formula  space group  functional  width of hyperbolic range [eV]  mean interband ε2 from 800 to 2500 nm
LaPd6Si4  P-6m2  r²SCAN  0.00  38
AuNi3Zr8  C222, #21  r²SCAN  0.00  64
LaAl6  P4/nbm  r²SCAN  0.00  55
BNiPd  Fdd2, #43  r²SCAN  0.00  40